{"formula": "Pd5GaP", "sg": "P4/mmm", "xc": "MACE-MPA-0 (machine-learned potential)", "incompressibility [GPa]": 152}
{"formula": "Ag5Ga", "sg": "No. 12", "xc": "r2SCAN meta-GGA", "number of 4d electrons per silver atom in filled states": 9.8, "band center ε_4d − EF of occupied Ag states [eV]": -4.97, "number of 4s electrons per gallium atom in filled states": 1.5, "band center ε_4s − EF of occupied Ga states [eV]": -6.35, "number of 4p electrons per gallium atom in filled states": 2.7, "band center ε_4p − EF of occupied Ga states [eV]": -3.25}
{"formula": "NbS2", "sg": "No. 186", "xc": "r2SCAN+D3(BJ)", "crystallographic density Dx [g/cm³]": 4.455, "mean nearest-neighbour (NN) spacing [Å]": 2.471, "lattice parameter along the a axis [Å]": 3.365, "c [Å]": 11.94, "average distance from the Nb site to its 6 nearest neighbors [Å]": 2.471, "lab value": "NbS2 (R3m): density 4.54 g/cm³"}
{"formula": "orthorhombic Sr2Si", "sg": "No. 62", "case": "Er substitutional on Sr, 4c site (0.15, 0.25, 0.58), most favorable growth conditions for this defect", "xc": "r2SCAN with HSE06 band edges", "remark": "further charges may be stable", "formation energy at the VBM for charge state +1 [eV]": -0.43, "formation energy at the VBM for charge state 0 [eV]": 0.38}
{"formula": "Cs2SF4Cl2", "sg": "No. 87", "xc": "SG4", "orientationally averaged electronic relative permittivity εr,∞": 2.472, "isotropically averaged refractive index n(λ → ∞)": 1.572, "birefringence Δn (ne − no)": 0.197}
{"formula": "BN", "sg": "No. 216", "case": "vacancy on the B sublattice adjacent to a Mg substitutional on B", "xc": "HSE06 hybrid DFT", "remark": "Mg_B–v_B can rearrange into a lower defect; another spin is within 0.1 eV", "net spin moment at charge -1 [μB]": 1, "net spin moment at charge -2 [μB]": 0}
{"formula": "PdP2O6", "sg": "No. 53", "xc": "HSE06 hybrid DFT", "calculated smallest direct band-gap energy Eg,dir [eV]": 4.06, "calculated Eg^SOC [eV]": 3.92}
{"formula": "Ba4OCl6", "sg": "No. 186", "xc": "r2SCAN+rVV10", "mean atoms-in-molecules (AIM) basin volume for Ba [Å^3]": 26.1, "mean atoms-in-molecules (AIM) basin volume for O [Å^3]": 16.4, "mean atoms-in-molecules (AIM) basin volume for Cl [Å^3]": 32.5}